At the rev-vdW-DF2 level, double perovskite Ca₃WO₆ (+0.75% [100]/[010] shear strain) shows a calculated E_g^dir of 3.521 eV.

At the DFT-HSE06 level, hexagonal BaHOBr (space group P6₃mc, #186) shows a calculated E_g^dir of 5.859 eV and a hole eff. mass (directional harmonic avg.) of 2.020 m_0.

According to HISS+SOC, a free-standing 2D crystal of triclinic ZnBi₂F₁₂ (space group P-1, #2) (thickness of 2 layers) has a calculated E_g^dir of 5.289 eV.

According to TPSSh, monoclinic Ag₂NaInBr₄ (space group P2/m, #10) has a calculated E_g^dir of 2.772 eV.